First-principles data

Q: What does r2SCAN+rVV10 shifted to the HSE06 gap give for C10H8O2 (space group P21)?
A: The refractive index at 589 nm (at 34° from a) is 1.55, the refractive index at 589 nm (at 29° from c) is 2.02 and the refractive index at 589 nm (along b) is 2.18.

Q: What does r2SCAN give for NbV2Al (space group Fm-3m)?
A: The highest phonon frequency is 353 cm-1, the highest longitudinal phonon frequency at gamma is 353 cm-1, the mean phonon frequency is 232 cm-1, the Debye temperature of the mean phonon frequency is 446 K, the widest phonon gap is 19 cm-1 and the zero point energy is 43.2 meV/atom.

Q: What does HSE06 give for Ba2ZrGeO6 (space group Fm-3m)?
A: The volume is 13.1 Å³ per atom.

Q: What does r2SCAN give for Cs2PdNp3O12 (space group R-3m)?
A: The electron effective mass is 6.20 electron masses.

Q: What does r2SCAN give for K2LiAlP2 (space group Ibam) (evaluated at temperature T = 300 K)?
A: The cubic forces at classical thermal displacements percent of harmonic is 21, the four phonon percent of heat carrying phonons scattering is 8 and the tunnelling percent of conductivity is 4.

Q: What does r2SCAN give for ZrW2Fe9 (space group R-3m)?
A: The states at Fermi level with spin-orbit coupling is 0.61 per eV per atom and the cohesive energy with spin-orbit coupling is 5.11 eV/atom.

Task: estimate the r2SCAN+rVV10 result for Be5Sb2SiTe4 (space group P-4m2).
Answer: density 4.96 g/cm³, energy above competing phases 23 meV/atom and cohesive energy 3.61 eV/atom

Task: estimate the r2SCAN result for SrMgNi2In4 (space group Amm2).
Answer: interband ε2 (3 eV) 15 and interband ε2 (5 eV) 5.2

Q: What does r2SCAN+rVV10 give for Ta3TeBr7 (space group Cm)?
A: The electrons per atom (filled shells, Ta 5d) is 3.9, the band centre from the valence band top (filled shells, Ta 5d) is -2.60 eV, the electrons per atom (filled shells, Te 5s) is 1.8, the band centre from the valence band top (filled shells, Te 5s) is -10.88 eV, the electrons per atom (filled shells, Te 5p) is 4.1 and the band centre from the valence band top (filled shells, Te 5p) is -2.44 eV.

Task: estimate the r2SCAN+D3(BJ) result for LaSbS2F2 (space group Pmn2_1).
Answer: lowest optical phonon at the zone centre (negative if imaginary) -79.25 cm⁻¹

Task: estimate the r2SCAN result for LaPdIn2 (space group Cmcm) (remark: metallic, and in good metals electrons carry most of the heat).
Answer: electronic thermal conductivity by Wiedemann Franz at 300 K 9.4 W/(m K), bulk over shear modulus 3.11, longitudinal sound speed 3.65 km/s, transverse sound speed 1.73 km/s, mean sound speed 1.95 km/s, Debye temperature 202 K and minimum lattice thermal conductivity 0.48 W/(m K)

Q: What does TASK give for SrSnF6 (space group Fm-3m)?
A: The calculated smallest direct gap is 8.373 eV.

Task: estimate the r2SCAN+rVV10 result for HfReS2Se2 (space group P-3m1) (remark: doubtful).
Answer: bulk modulus 9 GPa

Task: estimate the r2SCAN result for LiO (space group C2/m).
Answer: magnetic moment 0.50 μB per atom

Task: estimate the r2SCAN result for Li2ScIO6 (space group R3).
Answer: energy above hull 0.0 meV/atom, cohesive energy 4.42 eV/atom, density 4.49 g/cm³ and formation energy with spin-orbit coupling -1.865 eV/atom

Q: What does r2SCAN+rVV10 give for monolayer WSeS stacked on monolayer MoTeS?
A: The binding energy is 17.68 meV/Å², the spacing is 3.381 Å and the interface dipole is -0.051 eV.

Task: estimate the r2SCAN result for LaPd6Sn4 (space group P-6m2).
Answer: density 9.68 g/cm³, energy above competing phases 15 meV/atom, cohesive energy 4.44 eV/atom and states at Fermi level 0.52 per eV per atom

Task: estimate the r2SCAN result for Pd13Ga2 (space group P-1).
Answer: field gradient Vzz (Ga) -3.04 ×10²¹ V/m², field gradient's asymmetry (Ga) 0.14, quadrupole coupling size (Ga) 12.6 MHz and highest NQR line (Ga) 6.31 MHz

Task: estimate the r2SCAN result for B_i in Sr2Pt7Ga12 (space group P-6).
Answer: binding energy of one added B atom -1.35 eV, volume that one added B atom takes up 12.3 Å³ and change of the cell's net moment with one B atom added 0.00 μB

Task: estimate the HSE06 result for GdDyO2(OH)2 (space group Pm) (remark: 4f levels left out).
Answer: calculated least direct gap 5.64 eV

Task: estimate the r2SCAN+D3 result for amorphous Sb25Ge22Se32.3Te20.7 (remark: a learned potential made the glass).
Answer: formation energy -0.073 eV/atom

Task: estimate the rVV10 result for Fe7Pd (space group Pmmm).
Answer: bulk modulus 162 GPa

Q: What does r2SCAN give for Mg2Mo3O8 (space group R3m)?
A: The electronic permittivity by r2SCAN is 5.31.

Task: estimate the r2SCAN result for AlGeO3 (space group P-31m).
Answer: lowest optical phonon at the zone centre (negative if imaginary) 202.2 cm⁻¹, mean lattice thermal conductivity at 300 K 43.94 W/(m K), lattice thermal conductivity across the c axis at 300 K 49.88 W/(m K), lattice thermal conductivity along the c axis at 300 K 32.05 W/(m K) and mean lattice thermal conductivity at 300 K with a single isotope of each element 45.61 W/(m K)